First-principles data

Compound & Symmetry & Method & Result \\
\hline
GaCo3Sc4 & P4/mmm & r²SCAN & ρλ figure of merit along the worst transport axis 15.9 ×10⁻¹⁶ Ω m²; charge-current spin polarization Pj 76 % \\
Ir2Nb2La & I4/mmm & r²SCAN & ρλ figure of merit along the worst transport axis 20.6 ×10⁻¹⁶ Ω m² \\
Zn4Ag5Mg & P4/mmm & r²SCAN & ρλ figure of merit along the worst transport axis 11.6 ×10⁻¹⁶ Ω m² \\
V6MoRu & Amm2 & r²SCAN & ρλ figure of merit along the worst transport axis 8.09 ×10⁻¹⁶ Ω m² \\
Ga5CuIrLa & Imm2 & r²SCAN & ρλ figure of merit along the worst transport axis 22.8 ×10⁻¹⁶ Ω m² \\
Cu2TbLiP2 & P-3m1 & r²SCAN & ρλ figure of merit along the worst transport axis 85.6 ×10⁻¹⁶ Ω m² \\
GaMnZr2 & P4/mmm & r²SCAN & ρλ figure of merit along the worst transport axis 58.6 ×10⁻¹⁶ Ω m² \\
Pd2RuNb & Pmma & r²SCAN & ρλ figure of merit along the worst transport axis 21.1 ×10⁻¹⁶ Ω m² \\
NiSe2Br & C2/m & r2SCAN+rVV10 & ρλ figure of merit along the worst transport axis 204 ×10⁻¹⁶ Ω m² \\
Ga2Mn3Tb3Si & P-62m & r²SCAN & ρλ figure of merit along the worst transport axis 108 ×10⁻¹⁶ Ω m² \\
IrPtBi2O8 & P2/m & r²SCAN & ρλ figure of merit along the worst transport axis 255 ×10⁻¹⁶ Ω m² \\
Au2PtY & Cmcm & r²SCAN & ρλ figure of merit along the worst transport axis 37.4 ×10⁻¹⁶ Ω m² \\
In3Hg4Li4 & P2/m & r²SCAN & ρλ figure of merit along the worst transport axis 16.5 ×10⁻¹⁶ Ω m² \\
Y6Ge2C & P2_1/c & r²SCAN & ρλ figure of merit along the worst transport axis 68.3 ×10⁻¹⁶ Ω m²; charge-current spin polarization Pj 47 % \\
SnRh6Mn & P4/mmm & r²SCAN & ρλ figure of merit along the worst transport axis 14.6 ×10⁻¹⁶ Ω m² \\
Cu3PtLa2 & Pmm2 & r²SCAN & ρλ figure of merit along the worst transport axis 16.0 ×10⁻¹⁶ Ω m² \\
Bi2Sn4P & R-3m & r2SCAN+rVV10 & ρλ figure of merit along the worst transport axis 29.5 ×10⁻¹⁶ Ω m² \\
ZnAuTa & P4/nmm & r²SCAN & ρλ figure of merit along the worst transport axis 20.2 ×10⁻¹⁶ Ω m² \\
Hf2Sc4C3S3 & C2/c & r²SCAN & ρλ figure of merit along the worst transport axis 371 ×10⁻¹⁶ Ω m² \\
GaCuMgBa & R3m & r²SCAN & ρλ figure of merit along the worst transport axis 27.1 ×10⁻¹⁶ Ω m²; charge-current spin polarization Pj 15 % \\
Mg6ZnBi & Amm2 & r²SCAN & ρλ figure of merit along the worst transport axis 16.9 ×10⁻¹⁶ Ω m² \\
Zn2AgPt2 & P4/mbm & r²SCAN & ρλ figure of merit along the worst transport axis 15.0 ×10⁻¹⁶ Ω m² \\
AlZnBaGe2 & I-4m2 & r²SCAN & ρλ figure of merit along the worst transport axis 23.2 ×10⁻¹⁶ Ω m² \\
PdGeBi & C2/m & r²SCAN & ρλ figure of merit along the worst transport axis 21.5 ×10⁻¹⁶ Ω m² \\
Sc2NiIrAl4 & Amm2 & r²SCAN & ρλ figure of merit along the worst transport axis 19.3 ×10⁻¹⁶ Ω m² \\
BaSrPtAg & Amm2 & r²SCAN & ρλ figure of merit along the worst transport axis 27.5 ×10⁻¹⁶ Ω m² \\
AgSrSi & P-6m2 & r²SCAN & ρλ figure of merit along the worst transport axis 19.6 ×10⁻¹⁶ Ω m² \\
AgPd3 & I4/mmm & r²SCAN & ρλ figure of merit along the worst transport axis 12.7 ×10⁻¹⁶ Ω m²; charge-current spin polarization Pj 16 % \\
Re4SmSi2 & P4_2/mnm & r²SCAN & ρλ figure of merit along the worst transport axis 20.5 ×10⁻¹⁶ Ω m² \\
Bi3Sn3Zr10 & P-62m & r²SCAN & ρλ figure of merit along the worst transport axis 70.0 ×10⁻¹⁶ Ω m² \\
Ga2Rh4NiFe & P4/mmm & r²SCAN & ρλ figure of merit along the worst transport axis 22.7 ×10⁻¹⁶ Ω m²; charge-current spin polarization Pj 76 % \\
In3Ag2Sr2 & C2/m & r²SCAN & ρλ figure of merit along the worst transport axis 29.4 ×10⁻¹⁶ Ω m² \\